First-principles data

With DFT (LDA), we obtain for the Hf-Ir-Pd-In compound Hf3IrPdIn3 [P-6] (in the unit cell of Ti3IrPdIn3) a density of states within about 0.2 eV of the Fermi level of 0.499 states/eV per atom.
With DFT-HSE06, we obtain for Ba2Cu2AsP [P-6m2] a computed band gap of 0.00 eV.